Computed values

crystal & symmetry & system & functional & remark & result \\
\hline
pyrochlore scandium pyrosilicate & - & - & GGA-PBEsol & doubtful: two programs disagree under PBEsol & lowest optical phonon frequency at Γ (imaginary shown as negative) -33.83 cm-1 \\
tetradymite-type Sb$_{2}$SeTe$_{2}$ & R$\bar{3}$m & - & r2SCAN+D3(BJ) & - & lowest optical phonon frequency at Γ (imaginary shown as negative) 44.72 cm-1 \\
intermetallic W$_{2}$CoPt$_{2}$Ni & P4mm & - & MACE-MPA-0 (machine-learned potential) & - & lowest optical phonon frequency at Γ (imaginary shown as negative) 70.67 cm-1 \\
intermetallic WRu$_{3}$ & P4/mmm & - & PET-MAD-S 1.6 (machine-learned potential) & - & lowest optical phonon frequency at Γ (imaginary shown as negative) 87.80 cm-1 \\
YRhAuCd & Pmmm & - & MACE-MPA-0 (machine-learned potential) & - & lowest optical phonon frequency at Γ (imaginary shown as negative) 55.70 cm-1 \\
VSb2 & I4/mcm & -3% biaxial strain in the (110) plane & HSE & - & lowest optical phonon frequency at Γ (imaginary shown as negative) 128.9 cm-1 \\
Cu2Te2S & C2/m & - & r²SCAN & - & lowest optical phonon frequency at Γ (imaginary shown as negative) 43.66 cm-1 \\
ZrSnO$_{4}$ (zirconium tin oxide) & I$\bar{4}$m2 & biaxial ε$_{∥}$ = +1.6%, (001) plane & PET-OMat-S (machine-learned potential) & - & lowest optical phonon frequency at Γ (imaginary shown as negative) 138.3 cm-1; lattice thermal conductivity at 300 K, averaged over x, y and z 15.39 W m-1 K-1; κ$_{L}$ perpendicular to c at 300 K 18.02 W m-1 K-1; lattice thermal conductivity κ$_{L}$ along c at 300 K 10.14 W m-1 K-1; average lattice thermal conductivity of the isotopically pure crystal at 300 K 15.63 W m-1 K-1 \\
intermetallic ZrPdIn & P6$_{3}$/mmc & - & SevenNet-l3i5 (machine-learned potential) & - & lowest optical phonon frequency at Γ (imaginary shown as negative) 75.26 cm-1 \\
epsilon-Ti2N & P42/mnm & - & MACE-MPA-0 (machine-learned potential) & - & lowest optical phonon frequency at Γ (imaginary shown as negative) 99.24 cm-1 \\
Hf$_{4}$PdPt$_{3}$Ge$_{4}$ (hafnium palladium platinum germanide) & P$\bar{4}$3m & - & PET-MAD-S 1.6 (machine-learned potential) & - & lowest optical phonon frequency at Γ (imaginary shown as negative) 88.24 cm-1 \\
Na$_{2}$SrPbCl$_{6}$ (sodium strontium lead chloride) & R3 & strained +2.25% in shear between [11$\bar{2}$0] and [1$\bar{1}$00] & r²SCAN & - & lowest optical phonon frequency at Γ (imaginary shown as negative) 62.53 cm-1; average electronic part of the relative permittivity 2.853; long-wavelength refractive index n$_{∞}$ averaged over polarisation directions 1.689 \\
cubic aluminium nitride & F$\bar{4}$3m & strained +2.4% in shear between [001] and [110] & AM05 & - & lowest optical phonon frequency at Γ (imaginary shown as negative) 643.1 cm-1 \\
BeCdZnTe$_{2}$Se & C2 & - & PET-OMat-S+D3(BJ) (machine-learned potential) & - & lowest optical phonon frequency at Γ (imaginary shown as negative) 40.52 cm-1 \\
K2SrCd2S4 & C2/m & on the lattice of K2SrZn2S4 & r²SCAN & - & lowest optical phonon frequency at Γ (imaginary shown as negative) 49.17 cm-1 \\
intermetallic Pt$_{2}$RhAl & P4/mmm & - & optB86b-vdW & - & lowest optical phonon frequency at Γ (imaginary shown as negative) 92.90 cm-1 \\
intermetallic Mg$_{2}$ZrIn & P4/mmm & - & GGA-PBEsol & - & lowest optical phonon frequency at Γ (imaginary shown as negative) 86.79 cm-1 \\
Ca3SbIBr2 & P4/mmm & - & r²SCAN & - & lowest optical phonon frequency at Γ (imaginary shown as negative) 22.67 cm-1; average electronic part of the relative permittivity 4.804; long-wavelength refractive index n$_{∞}$ averaged over polarisation directions 2.192 \\
In2Sn & C2/m & - & PET-MAD-S 1.6 (machine-learned potential) & - & lowest optical phonon frequency at Γ (imaginary shown as negative) 23.94 cm-1 \\
intermetallic Ru$_{2}$Co$_{3}$PtAl$_{6}$ & P4/mmm & - & PET-OMat-S (machine-learned potential) & - & lowest optical phonon frequency at Γ (imaginary shown as negative) 62.15 cm-1 \\
ordered In$_{2}$Sb$_{0.5}$P$_{0.5}$Bi & I$\bar{4}$ & biaxial ε$_{∥}$ = +2%, (001) plane & MACE-MPA-0 (machine-learned potential) & - & lowest optical phonon frequency at Γ (imaginary shown as negative) 35.22 cm-1 \\
CsAgPo & P4/nmm & +3% biaxial strain in the (001) plane & r²SCAN & - & lowest optical phonon frequency at Γ (imaginary shown as negative) 23.64 cm-1 \\
CsCo$_{2}$P$_{2}$ (cesium cobalt phosphide) & I4/mmm & - & BLYP & - & lowest optical phonon frequency at Γ (imaginary shown as negative) 62.49 cm-1 \\
intermetallic Mo$_{2}$AlRh & P4/mmm & - & GGA-PBEsol & - & lowest optical phonon frequency at Γ (imaginary shown as negative) 111.8 cm-1 \\
KSrRhF$_{6}$ (potassium strontium rhodium fluoride) & P312 & - & HISS & - & lowest optical phonon frequency at Γ (imaginary shown as negative) -43.31 cm-1 \\
LiBaAs (lithium barium arsenide) & P6$_{3}$/mmc & - & PET-MAD-S 1.6 (machine-learned potential) & - & lowest optical phonon frequency at Γ (imaginary shown as negative) 63.66 cm-1; lattice thermal conductivity at 300 K, averaged over x, y and z 2.626 W m-1 K-1; κ$_{L}$ perpendicular to c at 300 K 2.560 W m-1 K-1; lattice thermal conductivity κ$_{L}$ along c at 300 K 2.757 W m-1 K-1; average lattice thermal conductivity of the isotopically pure crystal at 300 K 2.652 W m-1 K-1 \\
Zr2AgIn & Pmm2 & - & GGA-PBEsol & - & lowest optical phonon frequency at Γ (imaginary shown as negative) 72.99 cm-1; λ$_{ep}$ 0.491; average distance an electron travels between collisions at 300 K 3.178 nm \\
intermetallic Ta$_{5}$Co & Cmmm & - & EAM (force field) & - & lowest optical phonon frequency at Γ (imaginary shown as negative) 55.13 cm-1 \\
Li$_{2}$TiN$_{2}$ (lithium titanium nitride) & P$\bar{3}$m1 & uniaxial [1$\bar{1}$00] strain of +1.2% & r²SCAN & - & lowest optical phonon frequency at Γ (imaginary shown as negative) 72.03 cm-1; average electronic part of the relative permittivity 8.846; long-wavelength refractive index n$_{∞}$ averaged over polarisation directions 2.974 \\
Si$_{5}$C$_{3}$Ge$_{2}$ & I$\bar{4}$m2 & - & r²SCAN & - & lowest optical phonon frequency at Γ (imaginary shown as negative) 87.16 cm-1 \\
open-framework elemental silicon (Si24) & Cmcm & uniaxial [010] strain of -1.6% & HSE & - & lowest optical phonon frequency at Γ (imaginary shown as negative) 60.06 cm-1 \\
CsErS$_{2}$ (cesium erbium sulfide) & R$\bar{3}$m & biaxial ε$_{∥}$ = +2.4%, (0001) plane & GGA-PBEsol & - & lowest optical phonon frequency at Γ (imaginary shown as negative) 55.33 cm-1 \\